Calculated properties

monoclinic ZnSnSbP [No. 9], pair: P Sb
functional: a learned potential
cost of the cheapest exchange of two atoms by a learned potential, in cells that it relaxed and DFT didn't: 0.19 eV
height of the lowest other order in the smallest cells, or in any if it lies clearly below the crystal, by a learned potential, in cells that it relaxed and DFT didn't: 28 meV per atom